According to DFT (r2SCAN), Cu2TeSeS2 (space group Cmc2_1) has a bandgap (r2SCAN, SOC not included) of 0.30 eV.
According to r2SCAN + spin-orbit coupling, conduction electrons in MgGeSb2 (space group I-42d) (remark: The undoped crystal's own electrons and holes change the coefficient by 10 μV/K or more up to 10¹⁸ per cm³ at 600 K and up to 10¹⁹ at 900 K, and the second set's often at heavier doping and lower temperature too. Those values hang on the gap, and on giving electrons and holes the same relaxation time. r2SCAN usually makes a gap too narrow. HSE06 gives these bands a gap of 0.87 eV) has an absolute Seebeck coefficient S(T = 900 K) at doping level N = 1e+18 cm⁻³ of -199 μV K⁻¹, an absolute Seebeck coefficient S(T = 900 K) at doping level N = 1e+19 cm⁻³ of -456 μV K⁻¹, an absolute Seebeck coefficient S(T = 900 K) at doping level N = 1e+20 cm⁻³ of -294 μV K⁻¹ and an absolute Seebeck coefficient S(T = 900 K) at doping level N = 1e+21 cm⁻³ of -123 μV K⁻¹.
According to r2SCAN + spin-orbit coupling, p-type transport in Y2SiO5 (yttrium orthosilicate) (space group Pnma) has an absolute Seebeck coefficient S(T = 300 K) at doping level N = 1e+18 cm⁻³ of 754 μV K⁻¹, an absolute Seebeck coefficient S(T = 300 K) at doping level N = 1e+19 cm⁻³ of 556 μV K⁻¹, an absolute Seebeck coefficient S(T = 300 K) at doping level N = 1e+20 cm⁻³ of 358 μV K⁻¹ and an absolute Seebeck coefficient S(T = 300 K) at doping level N = 1e+21 cm⁻³ of 165 μV K⁻¹.
At the r2SCAN+rVV10 with HSE06 band edges level, an IrAs3(110) [Im-3]/LaYO3(100) [Pnma] stack shows a valence band offset of IrAs3 with respect to LaYO3 of 3.20 eV and a conduction band offset of IrAs3 with respect to LaYO3 of -2.43 eV.